DFT results

According to r2SCAN, orthorhombic NaSrP [Pnma, no. 62] has an ε_static (polaron model input) of 15.7.